Calculated properties

DFT (r2SCAN) predicts that Na3ScCr2S6 (space group C2/m) has an a-axis electron effective mass of 3.2 m0 and an effective mass of electrons along the crystallographic b axis of 3.5 m0.
DFT (r2SCAN) predicts that Ca2PdZn4Ga3 (space group P-4m2) has an interband ε_2 at 3 eV of 9.1 and an interband ε_2 at 5 eV of 5.8.
r2SCAN+rVV10 gives La5BiTe5 (space group C2/m) a formation energy from the elements of -1.74 eV atom⁻¹.
revTPSS predicts that BaRh2GeAs (space group Fmm2) has a D(E) averaged from about 0.4 eV below to about 0.4 eV above E_F of 0.498 states/eV per atom.
DFT (r2SCAN) predicts that the (001) facet of AgBS2 (space group C2/c) (4.6 Å thick) has a surface electron affinity (EA) of 3.73 eV.
DFT (r2SCAN) gives Ta3W2Ir (space group P4/mmm) a Re ε_r at 633 nm wavelength of -3.0 and an absorptive part ε_2 of the complex permittivity for 633 nm light of 30.
DFT (r2SCAN) gives Sc6CoAs2 (space group P-62m) a size of the As NMR quadrupolar coupling C_Q of 5.61 MHz and a highest nuclear quadrupole resonance frequency of arsenic of 2.80 MHz.
DFT (r2SCAN) predicts that AgCNSe (space group Pnnm) ((010) in-plane biaxial strain of +1.2%) has an average volume per atom of 22.7 A^3/atom.
SevenNet-0 (machine-learned potential) gives YIn2ScO6 (space group P1) a lowest optical-branch frequency at the BZ center (negative for an imaginary mode) of 90.67 cm-1.
r2SCAN+rVV10 predicts that Cs2PaPuS4 (space group P2/m) has a protactinium 6d density of states at the Fermi energy per eV per protactinium atom of 0.34, a protactinium 5f density of states at the Fermi energy per eV per protactinium atom of 1.18, a plutonium 6d density of states at the Fermi energy per eV per plutonium atom of 0.34, a plutonium 5f density of states at the Fermi energy per eV per plutonium atom of 1.84 and a sulfur 3p density of states at the Fermi energy per eV per sulfur atom of 0.032.
hybrid DFT (HSE06) gives Cs2Hg2SnCl4 (space group I4/mmm) a calculated E_gap with SO coupling of 0.00 eV.
DFT (r2SCAN) gives YAg(SO4)2 (space group P21/m) a distance to the convex hull of 0.0 meV/atom, a cohesive energy per atom of 4.91 eV atom⁻¹ and a calculated density of 4.04 g/cm^3.
DFT (r2SCAN) predicts that CsAtO3 (space group R3m) has an in-plane electron effective mass m*_ab of 0.54 m0 and a c-axis electron effective mass of 0.44 m0.
DFT (r2SCAN) gives ScMg2Rh4In (space group P4/mmm) a C_abs/V of a small sphere in water (400–700 nm) of 19 μm²/μm³ and a C_abs/V of a small sphere in water (700–1350 nm) of 6.2 μm²/μm³.
r2SCAN+U gives CsPu2F8 (space group C2/m) a plutonium 6d density of states at the Fermi energy per eV per plutonium atom of 0.020, a plutonium 5f density of states at the Fermi energy per eV per plutonium atom of 3.53 and a fluorine 2p density of states at the Fermi energy per eV per fluorine atom of 0.042.
r2SCAN+rVV10 gives InSbCl6 (space group P3) a size of the Sb NMR quadrupolar coupling C_Q of 21.6 MHz and a highest nuclear quadrupole resonance frequency of antimony of 6.49 MHz.
PET-OMAD-S (machine-learned potential) predicts that Pt2PdZn4 (space group I4/mmm) (remark: doubtful: the cell is unstable against strain in DFT) has an elastic constant C11 of 135.8 GPa, an elastic constant C12 of 165.1 GPa, an elastic constant C13 of 127.0 GPa, an elastic constant C33 of 214.7 GPa and an elastic constant C44 of 75.53 GPa.
DFT (r2SCAN) gives CaRu2O6 (space group P-31m) (at T = 600 K) a 100 × F_cubic/F_harmonic at classical thermal displacements of 23, a Γ_4ph as a percentage of Γ_total for heat-carrying phonons of 11 and a percentage of lattice thermal conductivity from wave-like tunnelling of 9.
SevenNet-0 (machine-learned potential) gives Cd2Be2SSe3 (space group P3m1) a bulk modulus of 59 GPa.
DFT (r2SCAN) gives Sr2AtO6H (space group P1) a conduction-band density-of-states effective mass of 0.81 m0, a N_c at 300 K of 1.8e+19 per cm³, an energy distance from the lowest conduction band to the next of 4.32 eV, a hole effective mass m_h* of 7.5 m0, a valence band DOS mass of 10 m0 and a valence-band effective DOS at 300 K of 7.9e+20 per cm³.
DFT (r2SCAN) gives the 193Ir Mössbauer spectrum of LaInIrO6 (space group P-31c) an Ir isomer shift relative to Ir metal of 0.92 mm/s.
PBEsol+DMFT at 600 K with a fixed double counting gives Zr8MnRu3O2 (space group R-3m) (double counting: fixed, bands: pbesol, kelvin: 600) a magnetic-ion character at the poorer band edge in DMFT, set to 0 if gapless or if a wide band determines the gap of 0.00 %.
DFT (r2SCAN) gives Ti4Co4Si7 (space group I4/mmm) a d_NN(Co–Si) of 2.28 Å, a minimum Si–Si interatomic distance of 2.35 Å and a d_NN(Ti–Si) of 2.58 Å.
r2SCAN+U gives Ca2CeVO6 (space group P21/c) an average net Bader charge per Ca atom of 1.59 e, an average net Bader charge per Ce atom of 2.31 e, an average net Bader charge per V atom of 2.24 e and an average net Bader charge per O atom of -1.29 e.